Nb4V3Mo4 (C2/m) was studied in r2SCAN, where its g(E_F) equals 0.92 per eV per atom.
Ba2GdTaO6 (C2/m) was studied in r2SCAN, where its Curie point equals 0.43 K, its mean-field transition temperature T_MF equals 0.57 K, its Curie–Weiss temperature equals 0.57 K, its energy span of the magnon dispersion equals 0.068 meV, its D_sw equals 0.21 meV Å² and its micromagnetic exchange stiffness equals 0.00 pJ/m.